DFT results

LAK gives Ti4CuZn (#123) a cell volume V of 97.82 Å³, a number of formula units Z of 1 and a volume per atom of 16.30 Å³.
GFN1-xTB (tight binding) gives W2HfMoS4Se4 (Pm) (remark: doubtful: it relaxed to a cell whose proportions differ from the given one's by over 8%) a volume of the unit cell (Z = 1) of 227.4 Å³.
MS2 predicts that Sc3MoSn2N2 (#156) has a conventional cell volume of 129.1 Å³, a number of formula units Z of 1 and a volume per atom of 16.13 Å³.
DFT (r2SCAN) gives Ta3Mo5 (#44) a unit cell volume of 263.1 Å³ and a number of formula units Z of 2.
DFT (PBEsol) predicts that MgSO4 (magnesium sulfate) (#31) has a volume of the conventional unit cell (12 atoms) of 129.4 Å³.
DFT (r2SCAN) gives pyrite-type iridium oxide a conventional cell volume of 116.3 Å³, a number of atoms in the cell of 12 and a volume per atom of 9.689 Å³.
PET-MAD-S 1.6 (machine-learned potential) predicts that BaIrSbF (#129) has a conventional cell volume of 181.5 Å³ and a number of atoms in the cell of 8.
DFT (r2SCAN) gives ScNiRhIn (#216) a unit cell volume (Z = 4) of 253.8 Å³.
DFT (r2SCAN) predicts that Ge3TeSe2 (#62) has a conventional cell volume of 637.2 Å³ and a number of formula units Z of 4.
DFT (r2SCAN) gives Ba2ZnBi2 (Cmc21) a unit cell volume (Z = 4) of 770.6 Å³.
DFT (PBEsol) gives RuNiGe2 (#31) a cell volume V of 111.3 Å³ and a number of atoms in the cell of 8.
r2SCAN+rVV10 predicts that Au3SnSb (#11) has a unit cell volume (Z = 2) of 238.9 Å³.
SevenNet-l3i5 (machine-learned potential) gives MgNbZnNi (#216) a unit cell volume (16 atoms) of 246.5 Å³.
r2SCAN+rVV10 gives MgNiGe3As4 (P-1) a unit cell volume (72 atoms) of 1529 Å³.
DFT (r2SCAN) gives Ti3Rh2Cd3 (P-62m) a conventional cell volume of 137.5 Å³ and a number of atoms in the cell of 8.
DFT (PBEsol) gives AlRh7Ni6Ag2 (#121) a conventional cell volume of 407.3 Å³ and a number of atoms in the cell of 32.